Compound	Space group	Functional	Energy above hull [meV/atom]	Cohesive energy [eV/atom]	States at Fermi level [per eV per atom]	Unenhanced Sommerfeld coefficient [mJ/(mol K²)]	Density [g/cm³]	Formation energy with spin-orbit coupling [eV/atom]
Sc2TaRu3	Cmmm	r2SCAN meta-GGA	6	6.50	0.28	3.90	9.89	-0.682